DFT results

At the DFT (r2SCAN) level, orthorhombic magnesium manganese hafnium selenide MgMnHfSe₄ [Imma] shows an abs(m_spin) on Mn (SOC) of 4.39 Bohr magnetons.